Calculated properties

Calculations on Y5NiS4 (C2/m) with DFT-r2SCAN yield a σ_abs/V for a small spherical nanoparticle in water at λ = 400–700 nm of 28 μm²/μm³ and a σ_abs/V for a small spherical nanoparticle in water at λ = 700–1350 nm of 11 μm²/μm³.
Calculations on Cs2CoO3(021) (Cmce) (Cs-terminated, with O (out of CoO), Cs, O, Co (out of CoO), O and 2 O beneath, from the bulk band edges) with r²SCAN+U yield a conduction band minimum below the vacuum level of 1.64 eV.
With DFT-r2SCAN, we obtain for CaAsPO6(10-10) (P-6c2) a surface energy of 0.72 J m-2.
With r²SCAN+rVV10, we obtain for GeSbSe (Pnna) (at 300 kelvin) a phonon thermal conductivity (κph) of 1.9 W/(m·K), a phonon thermal conductivity of the isotopically pure crystal of 2.0 W/(m·K), a lattice thermal conductivity of a polycrystal with 100 nm grains of 1.2 W/(m·K), a thermal diffusivity due to phonons of 1.5 mm²/s, a volumetric specific heat at constant volume of 1.33 MJ/(m³ K) and a mode-heat-capacity-weighted average anharmonic linewidth as a percentage of frequency of 1.2.
Calculations on BaMnAsF (P4/nmm) with a learned potential, on slabs that it relaxed and DFT didn't yield a ⟨γ⟩_Wulff (MLIP-relaxed slabs, not DFT-relaxed) of 0.64 J m-2, a fractional contribution of the dominant facet family to the Wulff surface area, using MLFF-relaxed rather than DFT-relaxed slabs of 96 %, a flatness of the equilibrium crystal shape from slabs relaxed with a machine-learning potential rather than DFT of 1.238, an elongation of the equilibrium crystal shape from slabs relaxed with a machine-learned potential rather than DFT of 1 and a sphericity of the equilibrium crystal shape from slabs relaxed with a machine-learning potential rather than DFT of 0.85.
Calculations on Ba2RhZn (P63/mmc) with r²SCAN+rVV10 yield an electric field gradient (EFG) Vzz at barium nuclei of -5.27 ×10²¹ V/m², a Ba-site field-gradient asymmetry parameter of 0.00, a magnitude of e²qQ/h at the Ba site of 30.1 MHz, a highest nuclear quadrupole resonance frequency of barium of 15.0 MHz, an electric field gradient (EFG) Vzz at rhodium nuclei of 6.97 ×10²¹ V/m² and a Rh-site field-gradient asymmetry parameter of 0.00.
With DFT-r2SCAN, we obtain for BaSiTeO6 (P-31c) (at 600 K) a median heat-carrier speed in the most thermally conductive direction of 2.2 km s⁻¹ and a median relaxation time of heat-carrying phonons along the highest-κ direction of 4.6 ps.
Calculations on Sr2NiIn2Sn4 (I4/mmm) with DFT-r2SCAN yield a Ni 3d electron count per atom (filled states) of 9.0, a centroid of the occupied Ni 3d PDOS (EF = 0) of -1.98 eV, an In 5s electron count per atom (filled states) of 1.4, a centroid of the occupied In 5s PDOS (EF = 0) of -5.29 eV, an In 5p electron count per atom (filled states) of 2.1 and a centroid of the occupied In 5p PDOS (EF = 0) of -3.19 eV.
Calculations on CaNiRh2Ga4 (R-3m) with DFT-r2SCAN yield a free-carrier plasma frequency of 4.42 eV, a r.m.s. Fermi speed of 5.17 ×10⁵ m/s, a product of electrical resistivity ρ and carrier mean free path λ of 15.7 ×10⁻¹⁶ Ω m², a lowest plasma frequency ωp of 1.97 eV, a largest principal value of ωp of 5.23 eV and a product of resistivity and electron mean free path along the most favourable axis of 12.0 ×10⁻¹⁶ Ω m².
Calculations on LaFe3Ge2 (P63/mmc) with DFT-r2SCAN yield a stiffness matrix element C11 of 186 GPa, a stiffness matrix element C12 of 98.0 GPa, a stiffness matrix element C13 of 53.8 GPa, a stiffness matrix element C33 of 156 GPa and a stiffness matrix element C44 of 68.0 GPa.
With r²SCAN+U, we obtain for SrCaMnNbO6 (I-4m2) a convex hull distance ΔE_hull of 60 meV atom⁻¹ and a mass density of 5.00 g/cm3.
Calculations on Ba2Pd6AuSb (C2/m) with DFT-r2SCAN yield a formation enthalpy of -0.59 eV/atom.